Simulation summary

[HSE06 hybrid DFT] Zr2TlN MAX phase: total magnetic moment = 0.00 μB per formula unit
[r2SCAN meta-GGA] VRe2C2 (P63/mmc): magnetic moment = 0.00 μB per formula unit
[r2SCAN meta-GGA] MnNiCuGa (F-43m): total magnetic moment per formula unit = 3.8 μB
[r2SCAN meta-GGA] YCoAl2 (Cmcm): net magnetisation = 0.00 μB per formula unit